First-principles data

crystal  space group  theory  cell volume (hexagonal axes) [Å³]  number of formula units Z  volume per atom [Å³]
Hf<sub>5</sub>S<sub>3</sub>Zr  R3, no. 146  PBEsol  511.2  3  18.93